Simulation summary

r2SCAN+rVV10 predicts that La₆BiP₂S₃ (#12) has a ħω_p of 3.18 eV, a Fermi-surface rms average of v_F of 5.33 ×10⁵ m/s, an interconnect figure of merit ρλ of 27.4 ×10⁻¹⁶ Ω m², a minimum plasma frequency of 2.70 eV, a maximum plasma energy ħω_p of 3.61 eV and a resistivity scaling figure of merit ρλ for the best axis of 22.5 ×10⁻¹⁶ Ω m². r2SCAN+rVV10 gives CuMnTe₂ (#115) a ħω_p of 3.58 eV, a Fermi-surface rms average of v_F of 5.94 ×10⁵ m/s, an interconnect figure of merit ρλ of 24.2 ×10⁻¹⁶ Ω m², a minimum plasma frequency of 3.26 eV, a maximum plasma energy ħω_p of 3.74 eV and a resistivity scaling figure of merit ρλ for the best axis of 22.1 ×10⁻¹⁶ Ω m². DFT-r2SCAN gives Y₆GeAs₅ (#12) a ħω_p of 2.81 eV, a Fermi-surface rms average of v_F of 4.84 ×10⁵ m/s, an interconnect figure of merit ρλ of 33.3 ×10⁻¹⁶ Ω m², a minimum plasma frequency of 2.75 eV, a maximum plasma energy ħω_p of 2.89 eV and a resistivity scaling figure of merit ρλ for the best axis of 31.6 ×10⁻¹⁶ Ω m². DFT-r2SCAN gives Zr₄Au₃In (#123) a ħω_p of 4.75 eV, a Fermi-surface rms average of v_F of 4.81 ×10⁵ m/s, an interconnect figure of merit ρλ of 11.3 ×10⁻¹⁶ Ω m², a minimum plasma frequency of 4.08 eV, a maximum plasma energy ħω_p of 5.05 eV and a resistivity scaling figure of merit ρλ for the best axis of 10.1 ×10⁻¹⁶ Ω m². DFT-r2SCAN gives MgSi (P21/m) a ħω_p of 3.94 eV, a Fermi-surface rms average of v_F of 7.55 ×10⁵ m/s, an interconnect figure of merit ρλ of 26.1 ×10⁻¹⁶ Ω m², a minimum plasma frequency of 3.56 eV, a maximum plasma energy ħω_p of 4.15 eV and a resistivity scaling figure of merit ρλ for the best axis of 23.3 ×10⁻¹⁶ Ω m². DFT-r2SCAN predicts that BiSc₆Se₅ (#12) has a ħω_p of 3.36 eV, a Fermi-surface rms average of v_F of 4.15 ×10⁵ m/s, an interconnect figure of merit ρλ of 19.2 ×10⁻¹⁶ Ω m², a minimum plasma frequency of 2.77 eV, a maximum plasma energy ħω_p of 3.65 eV and a resistivity scaling figure of merit ρλ for the best axis of 16.9 ×10⁻¹⁶ Ω m². DFT-r2SCAN predicts that CuNiSe₄ (#14) has a ħω_p of 2.80 eV, a Fermi-surface rms average of v_F of 4.03 ×10⁵ m/s, an interconnect figure of merit ρλ of 25.8 ×10⁻¹⁶ Ω m², a minimum plasma frequency of 2.75 eV, a maximum plasma energy ħω_p of 2.84 eV and a resistivity scaling figure of merit ρλ for the best axis of 24.6 ×10⁻¹⁶ Ω m². DFT-r2SCAN gives ZrFe4As2 (P42/mnm) a ħω_p of 2.71 eV, a Fermi-surface rms average of v_F of 2.59 ×10⁵ m/s, an interconnect figure of merit ρλ of 20.1 ×10⁻¹⁶ Ω m², a minimum plasma frequency of 2.50 eV, a maximum plasma energy ħω_p of 3.10 eV and a resistivity scaling figure of merit ρλ for the best axis of 16.2 ×10⁻¹⁶ Ω m². r2SCAN+U+rVV10 predicts that Cs₃NaMn₂Cl₉ (#164) has a ħω_p of 0.81 eV, a Fermi-surface rms average of v_F of 2.18 ×10⁵ m/s, an interconnect figure of merit ρλ of 171 ×10⁻¹⁶ Ω m², a minimum plasma frequency of 0.49 eV, a maximum plasma energy ħω_p of 0.92 eV and a resistivity scaling figure of merit ρλ for the best axis of 133 ×10⁻¹⁶ Ω m². DFT-r2SCAN gives Nb₄Fe₂N (#227) a ħω_p of 1.47 eV, a Fermi-surface rms average of v_F of 1.26 ×10⁵ m/s, an interconnect figure of merit ρλ of 33.1 ×10⁻¹⁶ Ω m² and a transport spin polarisation of 7 %. DFT-r2SCAN predicts that ScPdCuSi₂ (#119) has a ħω_p of 5.36 eV, a Fermi-surface rms average of v_F of 7.41 ×10⁵ m/s, an interconnect figure of merit ρλ of 13.0 ×10⁻¹⁶ Ω m², a minimum plasma frequency of 4.79 eV, a maximum plasma energy ħω_p of 6.34 eV and a resistivity scaling figure of merit ρλ for the best axis of 9.29 ×10⁻¹⁶ Ω m². DFT-r2SCAN predicts that Sc6GaAs2S3 (C2/m) has a ħω_p of 3.26 eV, a Fermi-surface rms average of v_F of 5.36 ×10⁵ m/s, an interconnect figure of merit ρλ of 25.8 ×10⁻¹⁶ Ω m², a minimum plasma frequency of 3.03 eV, a maximum plasma energy ħω_p of 3.42 eV and a resistivity scaling figure of merit ρλ for the best axis of 22.9 ×10⁻¹⁶ Ω m². DFT-r2SCAN gives NiSi4P4 (P1) a ħω_p of 0.85 eV, a Fermi-surface rms average of v_F of 2.62 ×10⁵ m/s, an interconnect figure of merit ρλ of 186 ×10⁻¹⁶ Ω m², a minimum plasma frequency of 0.69 eV, a maximum plasma energy ħω_p of 1.00 eV and a resistivity scaling figure of merit ρλ for the best axis of 149 ×10⁻¹⁶ Ω m². r2SCAN+rVV10 gives CaGa2Sb2 (P63/mmc) a ħω_p of 0.90 eV, a Fermi-surface rms average of v_F of 5.04 ×10⁵ m/s, an interconnect figure of merit ρλ of 313 ×10⁻¹⁶ Ω m², a minimum plasma frequency of 0.79 eV, a maximum plasma energy ħω_p of 1.08 eV and a resistivity scaling figure of merit ρλ for the best axis of 237 ×10⁻¹⁶ Ω m². DFT-r2SCAN gives SrMg₂GaSi (#107) a ħω_p of 4.04 eV, a Fermi-surface rms average of v_F of 7.48 ×10⁵ m/s, an interconnect figure of merit ρλ of 23.5 ×10⁻¹⁶ Ω m², a minimum plasma frequency of 3.00 eV, a maximum plasma energy ħω_p of 4.47 eV and a resistivity scaling figure of merit ρλ for the best axis of 19.6 ×10⁻¹⁶ Ω m². DFT-r2SCAN predicts that Ni₈Si₂As (#71) has a ħω_p of 3.40 eV, a Fermi-surface rms average of v_F of 3.24 ×10⁵ m/s, an interconnect figure of merit ρλ of 15.1 ×10⁻¹⁶ Ω m², a minimum plasma frequency of 2.68 eV, a maximum plasma energy ħω_p of 3.87 eV and a resistivity scaling figure of merit ρλ for the best axis of 11.1 ×10⁻¹⁶ Ω m². DFT-r2SCAN gives V5Ni7 (C2/m) a ħω_p of 2.27 eV, a Fermi-surface rms average of v_F of 1.70 ×10⁵ m/s, an interconnect figure of merit ρλ of 17.7 ×10⁻¹⁶ Ω m², a minimum plasma frequency of 1.84 eV, a maximum plasma energy ħω_p of 2.58 eV and a resistivity scaling figure of merit ρλ for the best axis of 13.5 ×10⁻¹⁶ Ω m². DFT-r2SCAN gives Zr₂Cu₃Al (#194) a ħω_p of 3.74 eV, a Fermi-surface rms average of v_F of 3.53 ×10⁵ m/s, an interconnect figure of merit ρλ of 13.6 ×10⁻¹⁶ Ω m², a minimum plasma frequency of 3.67 eV, a maximum plasma energy ħω_p of 3.87 eV and a resistivity scaling figure of merit ρλ for the best axis of 12.8 ×10⁻¹⁶ Ω m². DFT-r2SCAN gives ScPtZn₃ (#11) a ħω_p of 3.19 eV, a Fermi-surface rms average of v_F of 5.33 ×10⁵ m/s, an interconnect figure of merit ρλ of 29.6 ×10⁻¹⁶ Ω m², a minimum plasma frequency of 2.56 eV, a maximum plasma energy ħω_p of 3.78 eV and a resistivity scaling figure of merit ρλ for the best axis of 24.2 ×10⁻¹⁶ Ω m². DFT-r2SCAN predicts that Ta2Ni9Ir (P-1) has a ħω_p of 2.75 eV, a Fermi-surface rms average of v_F of 2.08 ×10⁵ m/s, an interconnect figure of merit ρλ of 14.6 ×10⁻¹⁶ Ω m², a minimum plasma frequency of 2.57 eV, a maximum plasma energy ħω_p of 2.89 eV and a resistivity scaling figure of merit ρλ for the best axis of 13.3 ×10⁻¹⁶ Ω m². DFT-r2SCAN gives Sr₃Al₂ (#65) a ħω_p of 2.52 eV, a Fermi-surface rms average of v_F of 3.16 ×10⁵ m/s, an interconnect figure of merit ρλ of 26.8 ×10⁻¹⁶ Ω m², a minimum plasma frequency of 2.23 eV, a maximum plasma energy ħω_p of 2.66 eV and a resistivity scaling figure of merit ρλ for the best axis of 23.0 ×10⁻¹⁶ Ω m². DFT-r2SCAN predicts that La2Mn2Ni15 (R-3m) has a ħω_p of 2.78 eV, a Fermi-surface rms average of v_F of 2.31 ×10⁵ m/s, an interconnect figure of merit ρλ of 18.9 ×10⁻¹⁶ Ω m², a minimum plasma frequency of 2.73 eV, a maximum plasma energy ħω_p of 2.87 eV and a resistivity scaling figure of merit ρλ for the best axis of 16.8 ×10⁻¹⁶ Ω m². DFT-r2SCAN predicts that Sr₆In₅ (#71) has a ħω_p of 1.92 eV, a Fermi-surface rms average of v_F of 3.25 ×10⁵ m/s, an interconnect figure of merit ρλ of 51.1 ×10⁻¹⁶ Ω m², a minimum plasma frequency of 1.85 eV, a maximum plasma energy ħω_p of 1.97 eV and a resistivity scaling figure of merit ρλ for the best axis of 50.6 ×10⁻¹⁶ Ω m². DFT-r2SCAN gives Sr₃Rh₇Cu₂ (#166) a ħω_p of 3.49 eV, a Fermi-surface rms average of v_F of 3.43 ×10⁵ m/s, an interconnect figure of merit ρλ of 14.6 ×10⁻¹⁶ Ω m², a minimum plasma frequency of 2.61 eV, a maximum plasma energy ħω_p of 3.85 eV and a resistivity scaling figure of merit ρλ for the best axis of 12.4 ×10⁻¹⁶ Ω m².